r2SCAN meta-GGA run on PrB2C2 in P4/mbm finished: unit cell volume (Z = 2) = 113.3 Å³, volume per atom = 11.33 Å³
PET-MAD-S 1.6 (machine-learned potential) run on BaCdSbF in P4/nmm, No. 129 finished: unit cell volume = 206.8 Å³, number of atoms in the cell = 8, volume per atom = 25.85 Å³
CHGNet 0.3.0 (machine-learned potential) run on TlNiAlF6 in P312 finished: unit cell volume (Z = 1) = 143.8 Å³
r2SCAN meta-GGA run on Os₃Ge₇ in Im3̄m, No. 229 finished: unit cell volume (Z = 4) = 664.8 Å³
HSE06 hybrid DFT run on Ba₅SnS₆ in C2/m, No. 12 finished: unit cell volume = 757.2 Å³, number of atoms in the cell = 24
MS1 run on BaPbWO₆ in P312, No. 149 finished: unit cell volume (Z = 1) = 151.3 Å³, volume per atom = 16.81 Å³
MACE-MPA-0 (machine-learned potential) run on In₄AlP₃Bi₂ in I4̄m2, No. 119 finished: unit cell volume (Z = 2) = 600.8 Å³
DFT (PBE) run on CoPdF₄ in Cmmm, No. 65 finished: unit cell volume (12 atoms) = 158.1 Å³, volume per atom = 13.18 Å³
PBEsol+D3(BJ) run on BaBeAsH in P3m1, No. 156 finished: unit cell volume = 68.78 Å³, number of atoms in the cell = 4
r2SCAN meta-GGA run on SrSi2 in P-3m1 finished: unit cell volume = 70.44 Å³, number of atoms in the cell = 3, volume per atom = 23.48 Å³
MS-B86bl run on CsYSSe in R3m, No. 160 finished: unit cell volume (hexagonal axes) = 383.2 Å³, number of atoms in the cell = 12, volume per atom = 31.93 Å³
SevenNet-0 (machine-learned potential) run on Cu₅Co₃ in P6̄m2, No. 187 finished: unit cell volume = 101.2 Å³, number of atoms in the cell = 8
DFT (PBEsol) run on Zn₂Cd₂SSeTe₂ in Fmm2, No. 42 finished: unit cell volume = 864.0 Å³, number of atoms in the cell = 32
r2SCAN meta-GGA run on LaCu₃As₂ in P3̄m1, No. 164 finished: unit cell volume (6 atoms) = 104.3 Å³, volume per atom = 17.39 Å³
DFT-LDA run on PdAl in P213 finished: unit cell volume = 111.7 Å³, number of atoms in the cell = 8, volume per atom = 13.97 Å³
r2SCAN meta-GGA run on ZrTiMo₂Si₄ in Pmm2, No. 25 finished: unit cell volume (8 atoms) = 126.2 Å³
DFT-LDA run on Zn2CdSe2Te in Cmc21 finished: unit cell volume = 606.6 Å³, number of atoms in the cell = 24, volume per atom = 25.27 Å³
SevenNet-l3i5 (machine-learned potential) run on SrNiSi2 in Cmcm finished: unit cell volume (16 atoms) = 296.0 Å³
r2SCAN meta-GGA run on SrAu2O2 in I41/amd finished: unit cell volume = 350.4 Å³, number of atoms in the cell = 20
PET-OMAD-S+D3(BJ) (machine-learned potential) run on InAl₄P₄As in R3m, No. 160 finished: unit cell volume (hexagonal axes) = 638.9 Å³, number of atoms in the cell = 30
r2SCAN meta-GGA run on YbCu₂ in Fd3̄m, No. 227 finished: unit cell volume = 381.1 Å³, number of formula units Z = 8, volume per atom = 15.88 Å³
DFT-LDA run on HfZrIn in P6₃/mmc, No. 194 finished: unit cell volume (6 atoms) = 123.3 Å³, volume per atom = 20.54 Å³
r2SCAN meta-GGA run on CuGa₂AsS₂ in I4̄m2, No. 119 finished: unit cell volume = 239.5 Å³, number of formula units Z = 2
HSE06 hybrid DFT run on Ni2CuMg3 in P-3m1 finished: unit cell volume (Z = 1) = 86.50 Å³, volume per atom = 14.42 Å³
MACE-MPA-0 (machine-learned potential) run on alpha-Sc finished: unit cell volume (2 atoms) = 48.63 Å³, volume per atom = 24.32 Å³
DFT (PBEsol) run on Co3Pt2Al3 in R-3m finished: unit cell volume (hexagonal axes) = 311.9 Å³, number of atoms in the cell = 24, volume per atom = 13.00 Å³
r2SCAN+rVV10 run on BaPdO3 in P63mc finished: unit cell volume (Z = 2) = 147.6 Å³
DFT-LDA run on Al₃As₂Bi in P3m1, No. 156 finished: unit cell volume = 150.2 Å³, number of atoms in the cell = 6
r2SCAN meta-GGA run on AlAg₃ in Pm3̄m, No. 221 finished: unit cell volume (4 atoms) = 66.61 Å³
vdW-DF-cx run on CaIr₂SiSn in I4mm, No. 107 finished: unit cell volume = 188.6 Å³, number of formula units Z = 2
DFT (PBEsol) run on Rb₂Na₄AsP in Pmm2, No. 25 finished: unit cell volume = 241.7 Å³, number of atoms in the cell = 8
DFT-LDA run on SrPt₂In₂ in I4/mmm, No. 139 finished: unit cell volume (10 atoms) = 220.7 Å³